DFT results

Pb5SnO8 in P2/m by a photovoltaic cell's simulation (drift-diffusion, with HSE06's gap and AMSET on r²SCAN's bands) => PCE under a 450 nm laser 36.8 %, FF under 450 nm laser irradiation 85 %, Isc per watt of incident laser power at 450 nm 341 mA/W, open-circuit voltage under 450 nm laser illumination 1.27 V